[r2SCAN+U] CuP2TeO8 in P21/m: sizes of spin moments (with spin-orbit coupling, Cu) = 0.74 μB